Calculated properties

formula  symmetry  theory  density ρ [g/cm^3]  E_coh per atom [eV per atom]
MoN2  Fd-3m, cubic  r2SCAN  2.70  5.17